MgAl2GeN4 (P2_1, no. 4) / DFT (r2SCAN) / volume: 11 Å³ per atom
GeWF6 (R-3, no. 148) / r²SCAN+U / volume: 15 Å³ per atom
La5Zn4Al (P4/mmm, no. 123) / DFT (r2SCAN) / volume: 27 Å³ per atom
Ag2HgSnS2Te2 (C2, no. 5) / DFT (PBEsol) / volume: 28 Å³ per atom